First-principles data

Formula  Symmetry  System  Method  Result
orthorhombic Pt2ThSi  #63  -  r2SCAN  density 13.87 g/cm³; energy above competing phases 40 meV/atom; cohesive energy 6.69 eV/atom; states at Fermi level 0.77 per eV per atom
triclinic Co2Cs3O5  #1  transition: Curie  r²SCAN linear response, Monte Carlo  Curie temperature by linear response 329 K